We ran r2SCAN+rVV10 on NiGaTe2 (space group I-42d, #122) and found that its calculated E_g^SOC is 0.00 eV.
When Ca3Al2Sn3 (space group Pnma) is calculated with HSE, the calculated E_g^SOC is 0.00 eV.
When Sr10Mg5WMo4O30 (space group P-1, #2) is calculated with HSE, the calculated E_g^SOC is 3.59 eV.
When Tl4BiPa3O12 (space group Im-3m) is calculated with r²SCAN, the calculated E_g^SOC is 1.16 eV.